First-principles data

[LAK] tetragonal Ag2Lu (space group I4/mmm, #139): unit cell volume = 129.8 Å³, number of atoms in the cell = 6, volume per atom = 21.64 Å³
[r2SCAN] Co2NiPtB4 (space group Cm): unit cell volume = 136.3 Å³, number of atoms in the cell = 16, volume per atom = 8.516 Å³
[r2SCAN+SOC] tetragonal HfRu2Sb2Zr (space group P-4m2, #115): unit cell volume = 124.9 Å³, number of formula units Z = 1
[PBE+D3] EuIrGe3 (space group I4mm): unit cell volume = 194.2 Å³, number of formula units Z = 2
[PET-OMAD-S (machine-learned potential)] CaAg2Se2 (space group P-3m1): unit cell volume (5 atoms) = 110.9 Å³
[PW91] tetragonal FHNa2 (space group P4/mmm, #123): unit cell volume = 53.11 Å³, number of atoms in the cell = 4
[vdW-DF2] SnSc4Te7 (space group P-3m1): unit cell volume = 409.0 Å³, number of atoms in the cell = 12
[PBEsol] tetragonal Ga2NdSb (space group P4/mmm, #123): unit cell volume (Z = 1) = 86.46 Å³
[r2SCAN+rVV10] trigonal Ca2InNTl3 (space group P3m1, #156): unit cell volume (7 atoms) = 171.8 Å³
[revTPSS] trigonal C3GeSi2 (space group P3m1, #156): unit cell volume = 64.79 Å³, number of atoms in the cell = 6
[PBEsol] orthorhombic BaSe2Zn (space group Pnma, #62): unit cell volume = 454.5 Å³, number of formula units Z = 4
[PBEsol] Na2MoO4 (space group Pnma): unit cell volume (Z = 4) = 432.3 Å³, volume per atom = 15.44 Å³
[AM05] cubic GdRh (space group Pm-3m, #221): unit cell volume (2 atoms) = 39.50 Å³
[GFN1-xTB (tight binding)] HfGeSi4N8 (space group Pm): unit cell volume (Z = 1) = 170.5 Å³, volume per atom = 12.18 Å³
[PBEsol] cubic Ba2O6TeZn (space group Fm-3m, #225): unit cell volume = 539.8 Å³, number of formula units Z = 4
[r2SCAN] tetragonal Ag3AlPd4 (space group I4/mmm, #139): unit cell volume = 249.0 Å³, number of formula units Z = 2, volume per atom = 15.56 Å³
[LDA] rhombohedral GaInMg3O6 (space group R3m, #160): unit cell volume (hexagonal axes) = 378.0 Å³, number of formula units Z = 3
[r2SCAN] BeZnS2 (space group Cm): unit cell volume = 269.6 Å³, number of atoms in the cell = 16, volume per atom = 16.85 Å³
[r2SCAN+rVV10] tetragonal Br4ClCs5 (space group I4/mmm, #139): unit cell volume (20 atoms) = 920.4 Å³
[PET-MAD-S 1.6 (machine-learned potential)] orthorhombic NbPV2 (space group Cmcm, #63): unit cell volume (Z = 4) = 224.9 Å³, volume per atom = 14.06 Å³
[r2SCAN+rVV10] trigonal Bi2MgPd (space group P3m1, #156): unit cell volume = 2039 Å³, number of atoms in the cell = 80
[r2SCAN] tetragonal Ga2Mo (space group I4/mmm, #139): unit cell volume (6 atoms) = 91.26 Å³
[PBEsol+D3(BJ)] rhombohedral CdHgS2 (space group R3m, #160): unit cell volume (hexagonal axes) = 292.9 Å³, number of formula units Z = 3, volume per atom = 24.41 Å³
[r2SCAN] orthorhombic Al6Ga3HfZr2 (space group Fmmm, #69): unit cell volume = 830.5 Å³, number of atoms in the cell = 48, volume per atom = 17.30 Å³
[HSE03] cubic Al3Ge (space group Fm-3m, #225): unit cell volume (Z = 4) = 278.3 Å³
[MACE-MPA-0 (machine-learned potential)] MnCu4ZnGaSn (space group P4/mmm): unit cell volume (Z = 1) = 115.5 Å³
[r2SCAN] orthorhombic Au6Hg2Pt3Zn (space group Cmm2, #35): unit cell volume (24 atoms) = 413.1 Å³, volume per atom = 17.21 Å³
[HSE06] Na3TeF (space group Pm-3m): unit cell volume = 102.9 Å³, number of atoms in the cell = 5
[r2SCAN] cubic Co3PtSi8 (space group Pm-3m, #221): unit cell volume (12 atoms) = 159.3 Å³, volume per atom = 13.28 Å³
[PBE] monoclinic BSe3Tl3 (space group P2_1/m, #11): unit cell volume (14 atoms) = 433.4 Å³, volume per atom = 30.96 Å³
[MACE-MPA-0 (machine-learned potential)] monoclinic BaO6PbZr2 (space group Pm, #6): unit cell volume = 153.8 Å³, number of atoms in the cell = 10, volume per atom = 15.38 Å³
[HSE06] monoclinic CaK2S4Zr (space group P2/m, #10): unit cell volume = 198.8 Å³, number of formula units Z = 1